## InZn2Sr4 [R-3m]
r2SCAN meta-GGA results
In quadrupolar coupling constant CQ (absolute value): 11.8 MHz
highest pure quadrupole resonance frequency of indium: 1.97 MHz